Simulation summary

Fe5Li (space group P4/mmm) | HSE | conventional cell volume 79.26 Å³ | number of atoms in the cell 6
Hf2ZrCP (space group R3m, no. 160) | r²SCAN | volume of the unit cell (hexagonal axes, Z = 3) 258.2 Å³ | volume per atom 17.21 Å³
K2YScSe4 (space group R-3m, no. 166) | r2SCAN+rVV10 | conventional cell volume (hexagonal axes) 651.1 Å³ | number of atoms in the cell 24 | volume per atom 27.13 Å³
Hf2Se3 (space group P21/m, no. 11) | r2SCAN+D3(BJ) | unit cell volume (10 atoms) 226.9 Å³